{"compound": "GeP4Sn2", "space_group": "P21/m, monoclinic", "method": "DFT (PBE)", "unit cell volume (14 atoms) [Å³]": 394.2}
{"compound": "ordered CaAl2Se1.5S2.5", "space_group": "P1, triclinic", "method": "DFT-LDA", "unit cell volume (14 atoms) [Å³]": 305.7}
{"compound": "ordered Sc0.75In0.25N", "space_group": "I4/mmm, tetragonal", "method": "DFT (PBEsol)", "unit cell volume [Å³]": 185.0, "number of atoms in the cell": 16, "volume per atom [Å³]": 11.56}
{"compound": "AuSbSn", "space_group": "P3m1, trigonal", "method": "r²SCAN-L", "unit cell volume (3 atoms) [Å³]": 75.80, "volume per atom [Å³]": 25.27}
{"compound": "Li3Mg5PbSb3", "space_group": "R3m, rhombohedral", "method": "r²SCAN+rVV10", "unit cell volume (hexagonal axes) [Å³]": 889.2, "number of atoms in the cell": 36, "volume per atom [Å³]": 24.70}
{"compound": "Cl6Ga2RbSc", "space_group": "R3, rhombohedral", "method": "r²SCAN+rVV10", "unit cell volume (hexagonal axes, Z = 3) [Å³]": 882.3}
{"compound": "Al3B3N3P2Sb", "space_group": "P31m, trigonal", "method": "r2SCAN meta-GGA", "unit cell volume [Å³]": 148.0, "number of atoms in the cell": 12}
{"compound": "InMo3", "space_group": "Pm-3n, cubic", "method": "r2SCAN meta-GGA", "unit cell volume [Å³]": 131.9, "number of atoms in the cell": 8, "volume per atom [Å³]": 16.49}
{"compound": "CLi", "space_group": "Immm, orthorhombic", "method": "PET-OMAD-S (machine-learned potential)", "unit cell volume [Å³]": 91.11, "number of atoms in the cell": 8, "volume per atom [Å³]": 11.39}
{"compound": "TaNi3", "space_group": "Pm-3n", "method": "HISS", "unit cell volume [Å³]": 96.20, "number of atoms in the cell": 8}
{"compound": "GeSe2 (germanium diselenide)", "space_group": "P-3m1, trigonal", "method": "PBE+D3(BJ)", "unit cell volume [Å³]": 66.75, "number of formula units Z": 1, "volume per atom [Å³]": 22.25}
{"compound": "KNbSe2", "space_group": "P63/mmc, hexagonal", "method": "HSEsol", "unit cell volume (Z = 2) [Å³]": 175.4}
{"compound": "GeMn2Zn6", "space_group": "C2/m, monoclinic", "method": "r2SCAN meta-GGA", "unit cell volume [Å³]": 257.2, "number of formula units Z": 2}
{"compound": "CrO6Sr2Ti", "space_group": "P4/mbm, tetragonal", "method": "r2SCAN meta-GGA", "unit cell volume [Å³]": 229.8, "number of atoms in the cell": 20}
{"compound": "Be4CuFO4", "space_group": "P3m1, trigonal", "method": "r²SCAN+U", "unit cell volume (10 atoms) [Å³]": 78.10}
{"compound": "P2Sn2Sr", "space_group": "R-3m, rhombohedral", "method": "r2SCAN meta-GGA", "unit cell volume (hexagonal axes, Z = 3) [Å³]": 392.9}
{"compound": "PbGe2Si5", "space_group": "Pmm2", "method": "DFT (PBEsol)", "unit cell volume [Å³]": 181.3, "number of formula units Z": 1}
{"compound": "Ga2Pd2YZn", "space_group": "P-3m1, trigonal", "method": "r2SCAN meta-GGA", "unit cell volume (6 atoms) [Å³]": 105.5}
{"compound": "Li2P2RbSc", "space_group": "P-3m1, trigonal", "method": "SG4", "unit cell volume (Z = 1) [Å³]": 121.4}
{"compound": "AlLiO8Se2", "space_group": "C2/m, monoclinic", "method": "DFT (PBEsol)", "unit cell volume [Å³]": 283.2, "number of atoms in the cell": 24, "volume per atom [Å³]": 11.80}
{"compound": "N2NaTa", "space_group": "R3, rhombohedral", "method": "r2SCAN meta-GGA", "unit cell volume (hexagonal axes, 36 atoms) [Å³]": 673.9, "volume per atom [Å³]": 18.72}
{"compound": "BeHfNiS4", "space_group": "P3m1, trigonal", "method": "r²SCAN+rVV10", "unit cell volume (Z = 11) [Å³]": 1352}
{"compound": "K2NbWO6", "space_group": "Fm-3m", "method": "DFT (PBE)", "unit cell volume [Å³]": 508.8, "number of formula units Z": 4, "volume per atom [Å³]": 12.72}
{"compound": "SSe3Sn2", "space_group": "Pm, monoclinic", "method": "MACE-MPA-0+D3(BJ) (machine-learned potential)", "unit cell volume [Å³]": 148.8, "number of formula units Z": 1}
{"compound": "SrSnF6", "space_group": "Fm-3m", "method": "HSE06 hybrid DFT", "unit cell volume [Å³]": 677.1, "number of formula units Z": 4}
{"compound": "AlFeGaO6Rh", "space_group": "P3m1, trigonal", "method": "r²SCAN+U", "unit cell volume [Å³]": 101.6, "number of atoms in the cell": 10, "volume per atom [Å³]": 10.16}
{"compound": "Au2CuTe4Zr", "space_group": "Fmm2, orthorhombic", "method": "HSEsol", "remark": "doubtful: it relaxed to a cell whose proportions differ from the given one's by over 8%", "unit cell volume (Z = 4) [Å³]": 939.3}
{"compound": "La2PtSe4", "space_group": "P21/c, monoclinic", "method": "r²SCAN+rVV10", "unit cell volume (Z = 2) [Å³]": 352.0, "volume per atom [Å³]": 25.14}
{"compound": "Ba2CoO6Pd", "space_group": "C2/m, monoclinic", "method": "r²SCAN+U", "unit cell volume (Z = 4) [Å³]": 538.8}
{"compound": "CdK2O2", "space_group": "Pbcn, orthorhombic", "method": "r2SCAN meta-GGA", "unit cell volume (Z = 4) [Å³]": 381.2}
{"compound": "As6GdIn17Se36", "space_group": "P1, triclinic", "method": "r²SCAN+rVV10", "unit cell volume (Z = 1) [Å³]": 1645}
{"compound": "KMnSb", "space_group": "P4/nmm", "method": "r²SCAN+rVV10", "unit cell volume [Å³]": 173.6, "number of atoms in the cell": 6}